With r²SCAN+rVV10, we obtain for amorphous C31N28Si24H17 at 2.138 g/cm³ (remark: a learned potential made the glass) a Cahill-Pohl minimum thermal conductivity at 300 K of 1.5 W/(m K), a Cahill-Pohl minimum thermal conductivity at high temperature of 2.0 W/(m K), a longitudinal speed of sound of 8.42 km/s and a transverse speed of sound of 4.97 km/s.
With r²SCAN+rVV10, we obtain for amorphous Se62Ge25Ga13 (remark: a learned potential made the glass; its conductivities tend to be high) a Cahill-Pohl minimum thermal conductivity at 300 K of 0.33 W/(m K), a Cahill-Pohl minimum thermal conductivity at high temperature of 0.33 W/(m K), a longitudinal speed of sound of 2.62 km/s and a transverse speed of sound of 1.47 km/s.
Calculations on amorphous SnO2-WO3-GeO2 (molar ratio 66:18:16) with r²SCAN+rVV10 (remark: a learned potential made the glass) yield a Cahill-Pohl minimum thermal conductivity at 300 K of 0.79 W/(m K), a Cahill-Pohl minimum thermal conductivity at high temperature of 0.85 W/(m K), a longitudinal speed of sound of 4.19 km/s and a transverse speed of sound of 2.33 km/s.
With r²SCAN+rVV10, we obtain for amorphous Ta2O5-Al2O3 (molar ratio 51:49) (remark: a learned potential made the glass) a Cahill-Pohl minimum thermal conductivity at 300 K of 0.90 W/(m K), a Cahill-Pohl minimum thermal conductivity at high temperature of 0.99 W/(m K), a longitudinal speed of sound of 4.69 km/s and a transverse speed of sound of 2.56 km/s.
With r²SCAN+rVV10, we obtain for amorphous Al60Zr26Mg14 oxide (remark: a learned potential made the glass) a Cahill-Pohl minimum thermal conductivity at 300 K of 1.3 W/(m K), a Cahill-Pohl minimum thermal conductivity at high temperature of 1.6 W/(m K), a longitudinal speed of sound of 7.00 km/s and a transverse speed of sound of 3.80 km/s.
With r²SCAN+rVV10, we obtain for amorphous Al70Si14Hf9La7 oxynitride with 16% N (remark: a learned potential made the glass) a Cahill-Pohl minimum thermal conductivity at 300 K of 1.3 W/(m K), a Cahill-Pohl minimum thermal conductivity at high temperature of 1.6 W/(m K), a longitudinal speed of sound of 6.89 km/s and a transverse speed of sound of 3.75 km/s.
With r²SCAN+rVV10, we obtain for amorphous Zn69W19Sn12 oxide (remark: a learned potential made the glass) a Cahill-Pohl minimum thermal conductivity at 300 K of 0.85 W/(m K), a Cahill-Pohl minimum thermal conductivity at high temperature of 0.93 W/(m K), a longitudinal speed of sound of 4.52 km/s and a transverse speed of sound of 2.26 km/s.
With r²SCAN+rVV10, we obtain for amorphous La2O3-HfO2-ZrO2-Sc2O3 (molar ratio 35.3:33.1:23:8.6) (remark: a learned potential made the glass) a Cahill-Pohl minimum thermal conductivity at 300 K of 0.82 W/(m K), a Cahill-Pohl minimum thermal conductivity at high temperature of 0.90 W/(m K), a longitudinal speed of sound of 4.79 km/s and a transverse speed of sound of 2.45 km/s.
With r²SCAN+rVV10, we obtain for amorphous Y2O3-Al2O3-ZrO2-HfO2 (molar ratio 58.8:9.2:16.8:15.1) (remark: a learned potential made the glass) a Cahill-Pohl minimum thermal conductivity at 300 K of 0.98 W/(m K), a Cahill-Pohl minimum thermal conductivity at high temperature of 1.1 W/(m K), a longitudinal speed of sound of 5.57 km/s and a transverse speed of sound of 2.95 km/s.
With r²SCAN+rVV10, we obtain for amorphous Al2O3-Nb2O5 (molar ratio 50:50) (remark: a learned potential made the glass) a Cahill-Pohl minimum thermal conductivity at 300 K of 1.1 W/(m K), a Cahill-Pohl minimum thermal conductivity at high temperature of 1.2 W/(m K), a longitudinal speed of sound of 5.64 km/s and a transverse speed of sound of 3.14 km/s.
Calculations on amorphous Hf46Al26La15Zr13 oxide with r²SCAN+rVV10 (remark: a learned potential made the glass) yield a Cahill-Pohl minimum thermal conductivity at 300 K of 0.98 W/(m K), a Cahill-Pohl minimum thermal conductivity at high temperature of 1.1 W/(m K), a longitudinal speed of sound of 5.23 km/s and a transverse speed of sound of 2.76 km/s.
With r²SCAN+rVV10, we obtain for amorphous ZnO-MgO (26 mol% MgO, balance ZnO) (remark: a learned potential made the glass) a Cahill-Pohl minimum thermal conductivity at 300 K of 1.0 W/(m K), a Cahill-Pohl minimum thermal conductivity at high temperature of 1.2 W/(m K), a longitudinal speed of sound of 5.50 km/s and a transverse speed of sound of 2.70 km/s.
With r²SCAN+rVV10, we obtain for amorphous Al2O3/La2O3-doped Y2O3 (16 mol% Al2O3 and 5 mol% La2O3) (remark: a learned potential made the glass) a Cahill-Pohl minimum thermal conductivity at 300 K of 0.96 W/(m K), a Cahill-Pohl minimum thermal conductivity at high temperature of 1.1 W/(m K), a longitudinal speed of sound of 5.63 km/s and a transverse speed of sound of 2.91 km/s.
Calculations on amorphous ZrO2-SrO-Al2O3 (molar ratio 71.7:19.6:8.7) with r²SCAN+rVV10 (remark: a learned potential made the glass) yield a Cahill-Pohl minimum thermal conductivity at 300 K of 1.0 W/(m K), a Cahill-Pohl minimum thermal conductivity at high temperature of 1.2 W/(m K), a longitudinal speed of sound of 5.70 km/s and a transverse speed of sound of 3.03 km/s.
Calculations on amorphous SiO2-ZrO2-B2O3 (molar ratio 62.6:25.7:11.7) with r²SCAN+rVV10 (remark: a learned potential made the glass) yield a Cahill-Pohl minimum thermal conductivity at 300 K of 0.93 W/(m K), a Cahill-Pohl minimum thermal conductivity at high temperature of 1.0 W/(m K), a longitudinal speed of sound of 4.97 km/s and a transverse speed of sound of 2.94 km/s.
Calculations on amorphous Hf0.6Zr0.4O2 with r²SCAN+rVV10 (remark: a learned potential made the glass) yield a Cahill-Pohl minimum thermal conductivity at 300 K of 0.98 W/(m K), a Cahill-Pohl minimum thermal conductivity at high temperature of 1.1 W/(m K), a longitudinal speed of sound of 5.13 km/s and a transverse speed of sound of 2.72 km/s.